[DFT (LDA)] rhombohedral GaAlN2 (space group R3m): unit cell volume (hexagonal axes) = 128.4 Å³, number of atoms in the cell = 12
[PET-OMat-S (machine-learned potential)] orthorhombic VPSe (space group Immm): cell volume V = 183.3 Å³, number of atoms in the cell = 12
[DFT (r2SCAN)] monoclinic La2Pt2Ga (space group C2/c): unit cell volume = 456.4 Å³, number of atoms in the cell = 20
[DFT-PBEsol] PdHg (space group P213): unit-cell volume = 140.2 Å³, number of formula units Z = 4, volume per atom = 17.53 Å³